First-principles data

Formula; Space group; Method; Result
SrHfTaIr2; I-4m2; r2SCAN; "energy above the hull (EAH) 24 meV atom⁻¹; E_coh per atom 6.74 eV atom⁻¹; density of states at the Fermi energy 0.60 per eV per atom; unrenormalised electronic heat capacity coefficient 7.10 mJ/(mol K²); crystal density 12.63 g/cm3; energy of formation including the spin-orbit interaction -0.673 eV atom⁻¹"
NbVAs; Pnma; r2SCAN; "energy above the hull (EAH) 0.0 meV atom⁻¹; E_coh per atom 5.30 eV atom⁻¹; density of states at the Fermi energy 0.64 per eV per atom; unrenormalised electronic heat capacity coefficient 4.53 mJ/(mol K²); crystal density 7.98 g/cm3"
NiRh6Cu; C2/m; r2SCAN; "energy above the hull (EAH) 24 meV atom⁻¹; E_coh per atom 5.13 eV atom⁻¹; density of states at the Fermi energy 0.96 per eV per atom; unrenormalised electronic heat capacity coefficient 18.08 mJ/(mol K²); crystal density 11.67 g/cm3"
Sc7In; Fm-3m; r2SCAN; "energy above the hull (EAH) 99 meV atom⁻¹; E_coh per atom 3.92 eV atom⁻¹; density of states at the Fermi energy 0.83 per eV per atom; unrenormalised electronic heat capacity coefficient 15.68 mJ/(mol K²); crystal density 3.68 g/cm3"
Rh5Pt3; P4/mmm; r2SCAN; "energy above the hull (EAH) 4 meV atom⁻¹; E_coh per atom 5.55 eV atom⁻¹; density of states at the Fermi energy 1.43 per eV per atom; unrenormalised electronic heat capacity coefficient 27.04 mJ/(mol K²); crystal density 15.94 g/cm3; energy of formation including the spin-orbit interaction -0.026 eV atom⁻¹"
Pd3PtAg3; R-3; r2SCAN; "energy above the hull (EAH) 35 meV atom⁻¹; E_coh per atom 3.84 eV atom⁻¹; density of states at the Fermi energy 0.69 per eV per atom; unrenormalised electronic heat capacity coefficient 11.48 mJ/(mol K²); crystal density 12.52 g/cm3; energy of formation including the spin-orbit interaction -0.037 eV atom⁻¹"
MgCuAg; P4/nmm; r2SCAN; "energy above the hull (EAH) 66 meV atom⁻¹; E_coh per atom 2.90 eV atom⁻¹; density of states at the Fermi energy 0.29 per eV per atom; unrenormalised electronic heat capacity coefficient 2.04 mJ/(mol K²); crystal density 6.85 g/cm3"
Y8GaP3Te4; R-3m; r2SCAN+rVV10; "energy above the hull (EAH) 23 meV atom⁻¹; E_coh per atom 5.31 eV atom⁻¹; density of states at the Fermi energy 0.31 per eV per atom; unrenormalised electronic heat capacity coefficient 11.7 mJ/(mol K²); crystal density 5.49 g/cm3; energy of formation including the spin-orbit interaction -1.653 eV atom⁻¹"
K3U2TiS6; C2/m; r2SCAN; "energy above the hull (EAH) 34 meV atom⁻¹; E_coh per atom 4.72 eV atom⁻¹; density of states at the Fermi energy 0.26 per eV per atom; unrenormalised electronic heat capacity coefficient 7.2 mJ/(mol K²); crystal density 4.58 g/cm3; energy of formation including the spin-orbit interaction -1.720 eV atom⁻¹"
Rh2In3; P-3m1; r2SCAN; "energy above the hull (EAH) 19 meV atom⁻¹; E_coh per atom 4.08 eV atom⁻¹; density of states at the Fermi energy 0.64 per eV per atom; unrenormalised electronic heat capacity coefficient 7.50 mJ/(mol K²); crystal density 9.54 g/cm3"
V6MnGa; Amm2; r2SCAN; "energy above the hull (EAH) 86 meV atom⁻¹; E_coh per atom 4.37 eV atom⁻¹; density of states at the Fermi energy 0.92 per eV per atom; unrenormalised electronic heat capacity coefficient 17.36 mJ/(mol K²); crystal density 6.79 g/cm3"
BiNiON; P4/nmm; r2SCAN; "energy above the hull (EAH) 421 meV atom⁻¹; E_coh per atom 3.81 eV atom⁻¹; density of states at the Fermi energy 0.20 per eV per atom; unrenormalised electronic heat capacity coefficient 1.88 mJ/(mol K²); crystal density 9.14 g/cm3; energy of formation including the spin-orbit interaction -0.063 eV atom⁻¹"
Tl2Ta2O7; Fd-3m; r2SCAN; "energy above the hull (EAH) 48 meV atom⁻¹; E_coh per atom 5.90 eV atom⁻¹; density of states at the Fermi energy 0.04 per eV per atom; unrenormalised electronic heat capacity coefficient 1.0 mJ/(mol K²); crystal density 9.78 g/cm3; energy of formation including the spin-orbit interaction -2.237 eV atom⁻¹"
PtSnTe4; P2/m; r2SCAN+rVV10; "energy above the hull (EAH) 21 meV atom⁻¹; E_coh per atom 3.56 eV atom⁻¹; density of states at the Fermi energy 0.23 per eV per atom; unrenormalised electronic heat capacity coefficient 3.30 mJ/(mol K²); crystal density 8.06 g/cm3; energy of formation including the spin-orbit interaction -0.277 eV atom⁻¹"
quadruple perovskite CaPd3V4O12; -; r2SCAN; "energy above the hull (EAH) 145 meV atom⁻¹; E_coh per atom 5.41 eV atom⁻¹; density of states at the Fermi energy 0.36 per eV per atom; unrenormalised electronic heat capacity coefficient 17.2 mJ/(mol K²); crystal density 6.22 g/cm3"
HfOsSi; P-62m; r2SCAN; "energy above the hull (EAH) 18 meV atom⁻¹; E_coh per atom 7.27 eV atom⁻¹; density of states at the Fermi energy 0.40 per eV per atom; unrenormalised electronic heat capacity coefficient 2.82 mJ/(mol K²); crystal density 14.08 g/cm3; energy of formation including the spin-orbit interaction -0.887 eV atom⁻¹"
Ag4Al; I4/m; r2SCAN; "energy above the hull (EAH) 36 meV atom⁻¹; E_coh per atom 3.04 eV atom⁻¹; density of states at the Fermi energy 0.27 per eV per atom; unrenormalised electronic heat capacity coefficient 3.25 mJ/(mol K²); crystal density 9.08 g/cm3"
BaCu2Al; R-3m; r2SCAN; "energy above the hull (EAH) 0.0 meV atom⁻¹; E_coh per atom 3.58 eV atom⁻¹; density of states at the Fermi energy 0.47 per eV per atom; unrenormalised electronic heat capacity coefficient 4.44 mJ/(mol K²); crystal density 5.27 g/cm3"
La2Ni4RhGe3; P-4m2; r2SCAN; "energy above the hull (EAH) 77 meV atom⁻¹; E_coh per atom 4.95 eV atom⁻¹; density of states at the Fermi energy 0.83 per eV per atom; unrenormalised electronic heat capacity coefficient 19.5 mJ/(mol K²); crystal density 8.16 g/cm3"
Y3Au7Si4; C2/m; r2SCAN; "energy above the hull (EAH) 27 meV atom⁻¹; E_coh per atom 4.56 eV atom⁻¹; density of states at the Fermi energy 0.28 per eV per atom; unrenormalised electronic heat capacity coefficient 9.4 mJ/(mol K²); crystal density 11.18 g/cm3; energy of formation including the spin-orbit interaction -0.658 eV atom⁻¹"
Eu2Zn2GeSi; P-6m2; r2SCAN; "energy above the hull (EAH) 1 meV atom⁻¹; E_coh per atom 3.26 eV atom⁻¹; density of states at the Fermi energy 0.59 per eV per atom; unrenormalised electronic heat capacity coefficient 8.28 mJ/(mol K²); crystal density 6.63 g/cm3"
Ca2Rh3PtSb4; P-4m2; r2SCAN; "energy above the hull (EAH) 87 meV atom⁻¹; E_coh per atom 4.37 eV atom⁻¹; density of states at the Fermi energy 0.51 per eV per atom; unrenormalised electronic heat capacity coefficient 11.9 mJ/(mol K²); crystal density 8.23 g/cm3; energy of formation including the spin-orbit interaction -0.722 eV atom⁻¹"
RuRh2Pt; I-4m2; r2SCAN; "energy above the hull (EAH) 48 meV atom⁻¹; E_coh per atom 5.71 eV atom⁻¹; density of states at the Fermi energy 1.15 per eV per atom; unrenormalised electronic heat capacity coefficient 10.80 mJ/(mol K²); crystal density 14.86 g/cm3; energy of formation including the spin-orbit interaction 0.003 eV atom⁻¹"
Y8CuSe4S3; R-3m; r2SCAN; "energy above the hull (EAH) 8 meV atom⁻¹; E_coh per atom 5.40 eV atom⁻¹; density of states at the Fermi energy 0.57 per eV per atom; unrenormalised electronic heat capacity coefficient 21.6 mJ/(mol K²); crystal density 5.38 g/cm3"